DFT results

With r2SCAN+D4, we obtain for Ga2Hg7H2Te9 (Amm2, orthorhombic) a cell volume V of 1278 Å³ and a number of atoms in the cell of 40.
With SevenNet-0 (machine-learned potential), we obtain for NiNbTi (I4mm, tetragonal) a unit cell volume (Z = 2) of 90.13 Å³ and a volume per atom of 15.02 Å³.